DFT-PBEsol gives a tetragonal Pd2CoIn(112) slab (No. 139) a work function of 4.6 eV.

DFT-r2SCAN predicts that a thin (101)-oriented layer of Mg2HfZn3 (about 12 Å thick ({310} on the underlying cubic axes), with Ca for the outermost Mg) has a work function of 3.3 eV.

DFT-r2SCAN gives the (110) surface of CoZn (P4/mmm) a work function of 4.2 eV.

DFT-r2SCAN predicts that a tetragonal Sr2PdZn3Ga4(100) slab (No. 115) (outermost layer SrPdZnGa2, subsurface SrZn2Ga2) has a work function of 3.8 eV.

HSE03 predicts that an isolated sheet of monoclinic TiMo4S8Se2 (No. 8) (2 layers) (remark: doubtful) has a work function of 5.9 eV.

DFT-r2SCAN predicts that the (10-11) surface of LuFe4B (P6/mmm) has a work function of 3.7 eV.

DFT-r2SCAN predicts that a hexagonal Zr3Ti2Si3(0001) slab (No. 193) has a work function of 3.5 eV.

DFT-r2SCAN gives the (010) surface of ScSn (Cmcm) a work function of 3.3 eV.

DFT-r2SCAN gives a hexagonal HfZrAu2Ga2(10-10) slab (No. 187) (outermost layer 2 Au, subsurface HfZr) a work function of 5.0 eV.

DFT (LDA) gives a monoclinic LaZrTe3(110) slab (No. 12) (7.8 Å film) a work function of 4.8 eV.

r2SCAN+rVV10 gives a monoclinic Te3Se(110) slab (No. 12) a work function of 4.9 eV.

DFT-r2SCAN predicts that a hexagonal SmZnSn(10-10) slab (No. 194) (outermost layer a half-occupied layer of Sm, subsurface ZnSn) has a work function of 3.1 eV.

DFT-r2SCAN gives a tetragonal Tm2Au2In(201) slab (No. 127) (outermost layer Au, subsurface Tm) a work function of 3.6 eV.

r2SCAN+rVV10 gives a monoclinic Ti2Te3Se(001) slab (No. 6) (outermost layer Te, subsurface Se) a work function of 5.1 eV.

DFT-r2SCAN predicts that a tetragonal Tc5BeSi2(112) slab (No. 140) has a work function of 4.7 eV.

DFT-r2SCAN gives the (114) surface of Sc3MgIn4 (I4/mmm) (ending in Sc3MgIn4 over Sc3MgIn4) a work function of 4.0 eV.